First-principles data

- BaMg2AgZn [I4mm]: PBEsol (remark: without LO-TO splitting) highest Γ-point phonon frequency 224 cm^-1
- Co4Fe5 [I4/mmm, #139]: r2SCAN elastic stiffness C11 293 GPa, elastic stiffness C12 157 GPa, elastic stiffness C13 148 GPa, elastic stiffness C33 301 GPa, elastic stiffness C44 145 GPa, elastic stiffness C66 149 GPa
- Pu2AgRbSe4 [Cmcm, #63]: r2SCAN+rVV10 V/N 28.4 Å^3/atom
- ordered In0.5Ga0.5P0.75As0.25 [Cmm2, #35]: r2SCAN (remark: doubtful: differences from other cells or methods may come from unequal k-meshes, smearings or other settings) orientation-averaged linear thermal expansion coefficient αL(300 K) 5.000 ppm/K, average Grüneisen parameter at room temperature 0.694